First-principles data

1. Fe2 Ir2 Ni3 (space group C2/m): DFT-r2SCAN elastic stiffness constant C11 366 GPa, elastic stiffness constant C12 192 GPa, elastic stiffness constant C13 149 GPa, elastic stiffness constant C22 312 GPa, elastic stiffness constant C23 199 GPa, elastic stiffness constant C33 360 GPa
2. Ag3 Ge3 P6 Sn2 (space group I-43m): r2SCAN shifted to the HSE06 gap linear absorption coefficient (direct transitions, 589 nm) 17 per μm, maximum theoretical PV efficiency for a 0.5-micrometer-thick absorber (direct absorption only) 14.6 %
3. Ba3PdSn2O9 (space group P-3m1), at 300 K: DFT-r2SCAN lattice thermal conductivity κL in the a direction 2.9 W/(m K), LTC along the b-axis 2.9 W/(m K), κph ∥ c 2.1 W/(m K)
4. Bi1 Pt1 Sr1 (space group P-6m2): r2SCAN+rVV10 plasma frequency ωp 4.33 eV, Fermi velocity vF (rms) 6.75 ×10⁵ m/s, resistivity–mean free path product (ρλ) 18.6 ×10⁻¹⁶ Ω m², plasma frequency along the direction where it is lowest 4.15 eV, highest plasma frequency ωp in any direction 4.41 eV, resistivity–mean free path product along the best axis 17.0 ×10⁻¹⁶ Ω m²
5. F6 Mn1 Sn2 (space group C2/c): r2SCAN+U+rVV10 manganese site moment 4.17 μ_B
6. Fe1 Rh2 Sb2 Sc1 (space group Pmn2_1), antimony-121 Mössbauer spectra: DFT-r2SCAN average isomer shift relative to InSb 1.99 mm/s
7. Ge3 Ir4 Rh1 Y2 (space group P-4m2): DFT-r2SCAN average imaginary part of the interband relative permittivity (800–2500 nm) 33
8. Bi1 F6 Mg1 (space group P-31c): DFT-r2SCAN modulus of elasticity in shear 24.9 GPa, E 60.1 GPa, transverse contraction ratio 0.21, density 5.17 g/cm³, bulk modulus B 31.8 GPa, AU 1.5